Simulation summary

r²SCAN+rVV10 run on Ca2PuTe3 in Immm finished: total spin moment = 0.00 μB per formula unit
DFT-PBEsol run on In3S6Sc in R3 finished: net magnetic moment = 0.00 μB/formula unit
N12 run on TbOF in Cmme finished: magnetic moment = 0.00 μB/formula unit
r²SCAN+rVV10 run on AgRhS2 in R3m finished: net magnetic moment = 0.00 μB per formula unit
DFT (r2SCAN) run on TiV6Ge in Pm-3 finished: total spin moment = 0.00 μB per formula unit
r²SCAN+U run on magnesium aluminum oxide spinel finished: total magnetization = 0.00 μB per formula unit
DFT (r2SCAN) run on Cu3O6Pt in Cmmm finished: total magnetic moment = 0.00 μB/formula unit
DFT (r2SCAN) run on Hf15O31Sr in P1 finished: total spin moment per formula unit = 0.00 μB
vdW-DF3-opt2 run on S6Sn3Te in C2 finished: net magnetic moment = 0.00 μB per formula unit
DFT (r2SCAN) run on GeIr3 in I4/mcm finished: total magnetic moment per formula unit = 0.00 μB
DFT (r2SCAN) run on AlCoCu2O4 in P2/m finished: total spin moment = 0.00 μB per formula unit
DFT (r2SCAN) run on CuGa2In3Rh6 in Cmmm finished: magnetic moment = 0.00 μB per formula unit